DFT results

SrLaTiO4 [C2/m] was studied in PBEsol+DMFT at 600 K, where its electronic heat capacity coefficient by DMFT equals 28.0 mJ/(mol K²).